{"compound": "CdHg2MgTe4", "space_group": "#121", "system": "In-for-Cd substitution", "method": "HSE06 hybrid DFT", "trap level E_t − E_v (+/0) [eV]": 1.11, "trap depth E_c − E_t (+/0) [eV]": 0.00}
{"compound": "CaSr2P2", "space_group": "#72", "system": "O-for-P substitution", "method": "HSE06 hybrid DFT", "trap level E_t − E_v (+/0) [eV]": 1.15, "trap depth E_c − E_t (+/0) [eV]": 0.81, "trap level E_t − E_v (0/-) [eV]": 1.74, "trap depth E_c − E_t (0/-) [eV]": 0.22}
{"compound": "β-SbO2", "system": "C-for-O substitution, 8f site at (0.19, 0.45, 0.68)", "method": "HSE06 hybrid DFT", "remark": "further charges may be stable", "trap level E_t − E_v (4+/3+) [eV]": 0.34, "trap depth E_c − E_t (4+/3+) [eV]": 3.18, "trap level E_t − E_v (3+/2+) [eV]": 0.35, "trap depth E_c − E_t (3+/2+) [eV]": 3.16, "trap level E_t − E_v (2+/-) [eV]": 1.74, "trap depth E_c − E_t (2+/-) [eV]": 1.77}
{"compound": "fischesserite (AuAg3Se2)", "system": "Sr-for-Ag substitution", "method": "HSE06 hybrid DFT", "trap level E_t − E_v (+/0) [eV]": 0.89, "trap depth E_c − E_t (+/0) [eV]": 0.00}
{"compound": "Ga4Se3S", "space_group": "#186", "system": "S vacancy", "method": "r²SCAN+rVV10 with HSE06 band edges", "trap level E_t − E_v (0/-) [eV]": 1.14, "trap depth E_c − E_t (0/-) [eV]": 0.84, "trap level E_t − E_v (-/2-) [eV]": 1.20, "trap depth E_c − E_t (-/2-) [eV]": 0.78}
{"compound": "TlHCO2", "space_group": "Pnna", "system": "interstitial H", "method": "r²SCAN with HSE06 band edges", "trap level E_t − E_v (+/-) [eV]": 2.52, "trap depth E_c − E_t (+/-) [eV]": 1.89}
{"compound": "bixbyite In2O3", "space_group": "#206", "system": "Hf-for-In substitution neighboring interstitial O", "method": "r2SCAN meta-GGA", "trap level E_t − E_v (2+/+) [eV]": -0.32, "trap level E_t − E_v (+/-) [eV]": 1.25}
{"compound": "weberite-type TaY3O7", "space_group": "#20", "system": "Mg-for-Y substitution, on the 8c site with fractional coordinates (0.23, 0.27, 0.26)", "method": "DD-RSH-CAM", "trap level E_t − E_v (3+/2+) [eV]": 1.59, "trap depth E_c − E_t (3+/2+) [eV]": 4.92, "trap level E_t − E_v (2+/+) [eV]": 1.93, "trap depth E_c − E_t (2+/+) [eV]": 4.58, "trap level E_t − E_v (+/-) [eV]": 1.97, "trap depth E_c − E_t (+/-) [eV]": 4.53}
{"compound": "orthorhombic perovskite CaKF3", "system": "Nd-for-Ca substitution", "method": "r²SCAN with HSE06 band edges", "remark": "4f levels left out", "trap level E_t − E_v (+/0) [eV]": 8.05, "trap depth E_c − E_t (+/0) [eV]": 0.91, "trap level E_t − E_v (0/-) [eV]": 8.51, "trap depth E_c − E_t (0/-) [eV]": 0.45}
{"compound": "CuAu-ordered InAlAs2", "space_group": "P-4m2", "system": "Si on Al's site", "method": "r²SCAN+rVV10 with HSE06 band edges", "trap level E_t − E_v (+/0) [eV]": 1.52, "trap depth E_c − E_t (+/0) [eV]": 0.01}
{"compound": "Al6Sr2O11", "space_group": "#58", "system": "F-for-O substitution, 8h position, fractional coordinates 0.18, 0.55, 0.16", "method": "r²SCAN with HSE06 band edges", "remark": "further charges may be stable", "trap level E_t − E_v (+/-) [eV]": 5.73, "trap depth E_c − E_t (+/-) [eV]": 0.20}
{"compound": "beta-Ga2O3", "space_group": "C2/m", "system": "C on O's site next to Cl on O's site", "method": "PBE0", "remark": "C_O–Cl_O(+5) may not be converged; the host may rearrange around C_O–Cl_O(+5)", "trap level E_t − E_v (5+/+) [eV]": 2.38}